Computed values

r²SCAN predicts that CaCoGa2 [R-3m] has a magnitude of the Co quadrupole coupling constant of 44.4 MHz, a max. NQR freq. (Co) of 9.42 MHz, an electric field gradient Vzz at Ga of 9.76 ×10²¹ V/m², a Ga quadrupolar asymmetry parameter ηQ of 0.03, a magnitude of the Ga quadrupole coupling constant of 40.3 MHz and a max. NQR freq. (Ga) of 20.2 MHz.

r²SCAN gives ScAl3N4 [Cm] a slope of Eg(T) at T = 300 K of -0.75 meV/K, a ΔEg(ZPR) of -501 meV, a vibrational correction to the energy gap at 300 K including zero-point motion of -620 meV, a change in band gap from 0 to 300 K of -119 meV and an orientationally averaged clamped-ion permittivity of 4.80.

r2SCAN with HSE06 band edges predicts that the point defect Zn_Sr in SrZnAsF [P4/nmm] has a full width at half maximum of the emission band at 300 K for hole capture at charge -1 of 0.33 eV.

r²SCAN predicts that La4OS4Cl2 [Cmc21] has a mean net atomic charge of La from Bader analysis of 2.01 e, a mean net atomic charge of O from Bader analysis of -1.36 e, a mean net atomic charge of S from Bader analysis of -1.28 e and a mean net atomic charge of Cl from Bader analysis of -0.78 e.

r²SCAN gives Ba2IrGa6 [P-3m1] a Ba 5p orbital occupancy per atom of 5.9, a Ba 5p-band center vs. EF (occupied states) of -13.59 eV, an Ir 5d orbital occupancy per atom of 8.1, an Ir 5d-band center vs. EF (occupied states) of -2.87 eV, a Ga 4s orbital occupancy per atom of 1.3 and a Ga 4s-band center vs. EF (occupied states) of -5.83 eV.

r2SCAN+rVV10 gives tetragonal MoO2 (100) grown on La2SiO5 (10-1), fit 2 a minimum interfacial distance of 1.92 Å and an interface dipole of 1.30 eV.

r²SCAN gives Y3HfAl8 [P3m1] a real permittivity ε′ at 633 nm of 4.7 and an ε2 at 633 nm of 28.

r²SCAN gives alpha-Mn-type Sc5Re24 a Sc 3d orbital occupancy per atom of 1.9, a Sc 3d-band center vs. EF (occupied states) of -2.33 eV, a Re 5d orbital occupancy per atom of 5.9 and a Re 5d-band center vs. EF (occupied states) of -3.18 eV.

HSE predicts that In2SnTeO8 [Cmmm] has an optical permittivity ε_opt of 3.93, a refractive index of 1.98, an optical anisotropy Δn of 0.147, a normal-incidence reflectance below the band gap of 0.108 and an electronic contribution to the polarizability of 17.5 Å³ per formula unit.

r²SCAN predicts that ScCoBi [F-43m] has a shear modulus μ of 51.8 GPa, a Young's modulus of elasticity of 129 GPa, a transverse contraction ratio of 0.24, a calculated density of 8.52 g/cm^3, a K of 83.9 GPa and a universal anisotropy of 0.04.

BEEF-vdW predicts that P substituting for Te in Pt2Bi3Te [P-3] (1 in 6) has an energy of substitution of 0.56 eV.

phonons at Γ and the response to a field (r2SCAN+rVV10) predicts that MgBe3Te4 [Pmn21] (temperature: 300, carriers: holes, doping: 19) has a low-frequency dielectric constant used as input to AMSET of 8.2 and an effective POP energy of 45 meV.